Computed values

According to MACE-MPA-0 (machine-learned potential), Y₅ScFe₂O₂ in Amm2 has a volume of the conventional unit cell of 398.0 Å³ and a number of atoms in the cell of 20.
At the PBE+U level, MgEu₂Ga₂ in P4/mbm shows a volume of the conventional unit cell (Z = 2) of 280.2 Å³.